First-principles data

| crystal | space group | method | remark | result |
|---|---|---|---|---|
| Zn2CdHgTe4 | I-42m | Stillinger-Weber (force field) | - | volume of the unit cell (16 atoms) 495.8 Å³ |
| Cs15CuPd8I16Cl32 | Cm | HSEsol | - | volume of the unit cell 4726 Å³; number of formula units Z 2 |
| La2Au4GeSi3 | P-4m2 | r2SCAN | - | volume of the unit cell 200.8 Å³; number of formula units Z 1 |
| Cu2GaBSe4 | I-4 | HSE06 | - | volume of the unit cell 312.2 Å³; number of formula units Z 2; volume per atom 19.51 Å³ |
| Cr7Pb | I4/mmm | PBEsol | doubtful | volume of the unit cell 206.0 Å³; number of atoms in the cell 16 |
| Sc3GaSi | Pm-3m | PBE | - | volume of the unit cell 122.5 Å³; number of formula units Z 1 |
| LiOH·H2O | C2/m | r²SCAN+rVV10 | - | volume of the unit cell (24 atoms) 175.7 Å³ |
| IrCu3Al8 | C222 | MACE-MPA-0 (machine-learned potential) | - | volume of the unit cell (Z = 2) 364.5 Å³ |
| VRu2Zn | Fm-3m | PBEsol | - | volume of the unit cell 209.1 Å³; number of atoms in the cell 16 |
| O3-NiO2 | - | r²SCAN+U | - | volume of the unit cell (hexagonal axes) 92.43 Å³; number of atoms in the cell 9 |
| TaMoInC | P-6m2 | MS0 | - | volume of the unit cell 119.7 Å³; number of formula units Z 2; volume per atom 14.96 Å³ |
| Ce3Tb5N8 | R-3m | r2SCAN | - | volume of the unit cell (hexagonal axes, 48 atoms) 740.6 Å³ |
| SmAg2Ge2 | I4/mmm | r2SCAN | - | volume of the unit cell (Z = 2) 206.1 Å³ |
| loellingite FeAs2 | - | RPBE | - | volume of the unit cell (6 atoms) 94.01 Å³ |
| Fe3Rh4Al | P4/mmm | r2SCAN | - | volume of the unit cell 106.6 Å³; number of atoms in the cell 8 |
| KVO2(OH)2 | Fdd2 | HSE06 | - | volume of the unit cell (Z = 8) 890.9 Å³; volume per atom 13.92 Å³ |